DFT results

We ran r²SCAN on orthorhombic Y2NiIrSi4 (space group Amm2) and found that its N_4d(E_F) of Y in states/(eV·Y atom) is 0.50, its N_3d(E_F) of Ni in states/(eV·Ni atom) is 0.32, its N_5d(E_F) of Ir in states/(eV·Ir atom) is 0.31 and its N_3p(E_F) of Si in states/(eV·Si atom) is 0.23.

We ran r²SCAN on monoclinic Ag2Au2Zn (space group C2/c) and found that its N_4d(E_F) of Ag in states/(eV·Ag atom) is 0.043, its N_5d(E_F) of Au in states/(eV·Au atom) is 0.067 and its N_3d(E_F) of Zn in states/(eV·Zn atom) is 0.005.

When tetragonal Ca2IrN2 (space group I4/mmm) is calculated with r²SCAN, the N_3d(E_F) of Ca in states/(eV·Ca atom) is 0.18, the N_5d(E_F) of Ir in states/(eV·Ir atom) is 0.85 and the N_2p(E_F) of N in states/(eV·N atom) is 0.35.

When monoclinic Ba5RhAg2 (space group C2/c) is calculated with r²SCAN, the N_5d(E_F) of Ba in states/(eV·Ba atom) is 0.79, the N_4d(E_F) of Rh in states/(eV·Rh atom) is 0.17 and the N_4d(E_F) of Ag in states/(eV·Ag atom) is 0.018.

When orthorhombic Sr2PtGa3 (space group Fmmm) is calculated with r²SCAN, the N_4d(E_F) of Sr in states/(eV·Sr atom) is 0.42, the N_5d(E_F) of Pt in states/(eV·Pt atom) is 0.22, the N_4s(E_F) of Ga in states/(eV·Ga atom) is 0.058 and the N_4p(E_F) of Ga in states/(eV·Ga atom) is 0.62.

When tetragonal La2Cu3AuGe4 (space group P-4m2) is calculated with r²SCAN, the N_5d(E_F) of La in states/(eV·La atom) is 0.41, the N_4f(E_F) of La in states/(eV·La atom) is 0.091, the N_3d(E_F) of Cu in states/(eV·Cu atom) is 0.13, the N_5d(E_F) of Au in states/(eV·Au atom) is 0.13, the N_4s(E_F) of Ge in states/(eV·Ge atom) is 0.032 and the N_4p(E_F) of Ge in states/(eV·Ge atom) is 0.35.

We ran r²SCAN on orthorhombic Zr2Cr3Si (space group Cmcm) and found that its N_4d(E_F) of Zr in states/(eV·Zr atom) is 0.76, its N_3d(E_F) of Cr in states/(eV·Cr atom) is 0.62 and its N_3p(E_F) of Si in states/(eV·Si atom) is 0.17.

We ran r2SCAN+rVV10 on monoclinic SrPdZrTe3 (space group P2_1/m) and found that its N_4d(E_F) of Sr in states/(eV·Sr atom) is 0.045, its N_4d(E_F) of Pd in states/(eV·Pd atom) is 0.14, its N_4d(E_F) of Zr in states/(eV·Zr atom) is 0.19, its N_5s(E_F) of Te in states/(eV·Te atom) is 0.001 and its N_5p(E_F) of Te in states/(eV·Te atom) is 0.071.

When RuTaO4 (space group I41md) is calculated with r²SCAN, the N_4d(E_F) of Ru in states/(eV·Ru atom) is 0.37, the N_5d(E_F) of Ta in states/(eV·Ta atom) is 0.020 and the N_2p(E_F) of O in states/(eV·O atom) is 0.025.

When monoclinic Sr2Pd6GaSn (space group C2/m) is calculated with r²SCAN, the N_4d(E_F) of Sr in states/(eV·Sr atom) is 0.17, the N_4d(E_F) of Pd in states/(eV·Pd atom) is 0.18, the N_4s(E_F) of Ga in states/(eV·Ga atom) is 0.042, the N_4p(E_F) of Ga in states/(eV·Ga atom) is 0.44, the N_5s(E_F) of Sn in states/(eV·Sn atom) is 0.041 and the N_5p(E_F) of Sn in states/(eV·Sn atom) is 0.54.

We ran r²SCAN on tetragonal Ca2NiPt4Sn3 (space group P-4m2) and found that its N_3d(E_F) of Ca in states/(eV·Ca atom) is 0.23, its N_3d(E_F) of Ni in states/(eV·Ni atom) is 0.99, its N_5d(E_F) of Pt in states/(eV·Pt atom) is 0.26, its N_5s(E_F) of Sn in states/(eV·Sn atom) is 0.041 and its N_5p(E_F) of Sn in states/(eV·Sn atom) is 0.45.

We ran r²SCAN on tetragonal BaTa5O8 (space group P4/m) and found that its N_5d(E_F) of Ba in states/(eV·Ba atom) is 0.025, its N_5d(E_F) of Ta in states/(eV·Ta atom) is 0.27 and its N_2p(E_F) of O in states/(eV·O atom) is 0.033.

We ran r²SCAN on orthorhombic Hf6Fe5Ir (space group Cmmm) and found that its N_5d(E_F) of Hf in states/(eV·Hf atom) is 0.26, its N_3d(E_F) of Fe in states/(eV·Fe atom) is 0.30 and its N_5d(E_F) of Ir in states/(eV·Ir atom) is 0.11.

We ran r²SCAN on tetragonal Sc2TiCo5Si2 (space group P4/mbm) and found that its N_3d(E_F) of Sc in states/(eV·Sc atom) is 0.17, its N_3d(E_F) of Ti in states/(eV·Ti atom) is 0.28, its N_3d(E_F) of Co in states/(eV·Co atom) is 0.15 and its N_3p(E_F) of Si in states/(eV·Si atom) is 0.14.

When monoclinic NiZr4S8 (space group C2/m) is calculated with r²SCAN, the N_3d(E_F) of Ni in states/(eV·Ni atom) is 1.12, the N_4d(E_F) of Zr in states/(eV·Zr atom) is 0.50 and the N_3p(E_F) of S in states/(eV·S atom) is 0.079.

We ran r²SCAN on orthorhombic Ca3Ni3Zn8 (space group Immm) and found that its N_3d(E_F) of Ca in states/(eV·Ca atom) is 0.50, its N_3d(E_F) of Ni in states/(eV·Ni atom) is 0.53 and its N_3d(E_F) of Zn in states/(eV·Zn atom) is 0.008.